We ran DFT-r2SCAN on Ag1 S8 Sc5 (F-43m, No. 216) (remark: signs depend on the cell's orientation) and found that its d14 coefficient is -2.7 pC/N.